Calculated properties

Formula, Space group, System, Method, Remark, Result
B3NP2, Imm2, -, DFT (r2SCAN), -, frequency of the lowest Γ-point optical mode (negative values denote imaginary frequencies) 309.7 cm-1; average κ_L at 300 K 94.76 W/m-K; average κ_L at 300 K (isotopically pure) 99.78 W/m-K
CaNi3Si2, C2/m, -, DFT (r2SCAN), -, 450 nm reflectance 49 %; 550 nm reflectance 57 %; 633 nm reflectance 62 %; 650 nm reflectance 63 %
ordered Sc2Te2.5Se0.5, C2, -, DFT (r2SCAN), doubtful, electron effective mass 0.88 m0
BaH2P2O6·2H2O, C2221, -, hybrid DFT (HSE06), -, computed direct band gap 7.38 eV; computed band gap including spin-orbit coupling 7.03 eV
NbRhCu4, F-43m, -, hybrid DFT (HSE06), doubtful: it includes the strain energy of another functional's geometry, E_f -0.11 eV atom⁻¹
ZnCd2Mg3S6, P-4m2, -, DFT (r2SCAN), -, "frequency of the lowest Γ-point optical mode (negative values denote imaginary frequencies) 43.27 cm-1; average κ_L at 300 K 9.128 W/m-K; κ_L (⊥ c, 300 K) 10.86 W/m-K; c-axis component of the lattice thermal conductivity tensor at 300 K 5.673 W/m-K; average κ_L at 300 K (isotopically pure) 9.449 W/m-K"
Sr2Zn3P2O14Te2, P2_1/c, p-type carriers, HSE06 + spin-orbit coupling, "The holes are so heavy that they may hop rather than move in bands, which the calculation assumes", S at carrier concentration 1e+18 cm⁻³ and T = 600 K 770 μV K⁻¹; S at carrier concentration 1e+19 cm⁻³ and T = 600 K 572 μV K⁻¹; S at carrier concentration 1e+20 cm⁻³ and T = 600 K 372 μV K⁻¹; S at carrier concentration 1e+21 cm⁻³ and T = 600 K 165 μV K⁻¹
ordered Mg0.25Cd0.75S, I-42m, -, r2SCAN+rVV10+SOC, -, volume per atom 24.3 Å³/atom
BeMgGe2P3Sb, P1, -, SevenNet-l3i5 (machine-learned potential), -, v_t (polycrystal) 2.458 km/s; θ_D^el 293.4 K
SnZnAg2Te4, I-4, -, hybrid DFT (HSE06), -, computed direct band gap 0.90 eV; volumetric mass density 5.83 g cm⁻³; ΔE vs. competing phases -13 meV atom⁻¹
WMoTi4C4, Pm, +0.75% isotropic strain within the (001) plane, DFT (PBEsol), -, N(E) within ~0.2 eV of E_F 0.416 states/eV per atom; strain energy per atom 1.907 meV atom⁻¹; direction-averaged in-plane stress σ_ip (positive for tension) 3.372 GPa
MgHf3N4, I4/mmm, -, DFT (r2SCAN), -, E_f -1.81 eV atom⁻¹
VSiTe, P4/nmm, -, r2SCAN+rVV10, -, V 3d partial density of states at the Fermi level per eV per V atom 1.52; Si 3p partial density of states at the Fermi level per eV per Si atom 0.11; Te 5s partial density of states at the Fermi level per eV per Te atom 0.010; Te 5p partial density of states at the Fermi level per eV per Te atom 0.17
Co2MoGe3, Pmc2_1, -, DFT (r2SCAN), -, E_f -0.03 eV atom⁻¹
Al2B2P3As, P3m1, "(11-20) surface, 3.5 Å film", hybrid DFT (HSE06), -, computed energy gap 1.86 eV
PuBaLiS3, P2_1/m, -, r2SCAN+rVV10, -, electron effective mass 4.10 m0
LaYNi2B2N2, P4mm, -, DFT (r2SCAN), -, mean Bader effective charge Q_B of La 1.72 e; mean Bader effective charge Q_B of Y 1.91 e; mean Bader effective charge Q_B of Ni -0.19 e; mean Bader effective charge Q_B of B 0.46 e; mean Bader effective charge Q_B of N -2.09 e
C8H2Cl2N2O2, Pnma, -, hybrid DFT (HSE06), -, computed direct band gap 2.84 eV; computed band gap including spin-orbit coupling 2.84 eV
Cr4CuSe8, F-43m, -, DFT (r2SCAN), -, bare plasma frequency ω_pl 2.27 eV; Fermi-surface rms average of v_F 3.12 ×10⁵ m/s; bulk resistivity × electron mean free path 33.5 ×10⁻¹⁶ Ω m²; spin polarisation of the current -28 %
SnCd4S4Se, Cm, "neutral sulfur-site vacancy (site 1 of 4), supercell size: 30 atoms", DFT (PBEsol), "doubtful: the average over energy may be far from the value at the Fermi level itself, and can even change the other way", N(E) within ~0.4 eV of E_F 0.112 states/eV per atom
BNbO4, F-43m, +1% isotropic strain within the (001) plane, TASK, -, computed energy gap 5.35 eV
IrNiF6, P-31c, -, r2SCAN+U, -, Ni-projected spin moment magnitude from a calculation with spin-orbit coupling 1.76 Bohr magnetons
Cs4TeClF, P2_1/m, -, r2SCAN+rVV10, -, electron occupation of the 3p subshell per chlorine atom 5.8; centroid of the occupied Cl 3p PDOS (E_VBM = 0) -3.11 eV; electron occupation of the 2p subshell per fluorine atom 5.8; centroid of the occupied F 2p PDOS (E_VBM = 0) -3.62 eV
InZn10Ca, I4_1/amd, -, isotropic Eliashberg theory in r2SCAN, -, superconducting T_c within the isotropic approximation to Eliashberg theory 0.0 K
CaCo6O12, C2/c, -, r2SCAN+U, -, volumetric mass density 4.48 g cm⁻³; ΔE vs. competing phases 106 meV atom⁻¹
BaCN2, Pnma, -, DFT (r2SCAN), -, computed direct band gap 3.81 eV
RhTl4SbCl12, P4/mmm, -, r2SCAN+rVV10, -, average Bader volume of Tl 29.4 Å³; average Bader volume of Rh 12.9 Å³; average Bader volume of Sb 12.1 Å³; average Bader volume of Cl 26.9 Å³
MoTi3C3N, Amm2, -, r2SCAN+D3(BJ)-ATM+SOC, -, computed energy gap 0.00 eV
Al3C, R-3m, -, DFT (r2SCAN), -, unscreened Drude plasma energy 6.94 eV; minimum Drude plasma frequency over polarization directions 5.42 eV; position of the lowest plasmon resonance 6.91 eV; plasmonic FOM (−Re ε/Im ε) at 633 nm 0.31; total solar absorptance of an opaque surface 34 %
BaGeSiS4, P2_1/m, "sulfur-site vacancy, defect at 4f (0.29, 0.5, 0.59), synthesis conditions under which it forms most readily", r2SCAN+rVV10 with HSE06 band edges, further charges may be stable, ΔH_f (E_F = E_VBM + E_g/2) 1.72 eV
Si(111) on PtS2(0001), -, -, r2SCAN+rVV10 with HSE06 band edges, -, ΔE_v (Si relative to PtS2) -0.51 eV; ΔE_c (Si relative to PtS2) -0.59 eV
CuSrSb, P6_3/mmc, -, HSE06 + spin-orbit coupling, -, electron effective mass 0.75 m0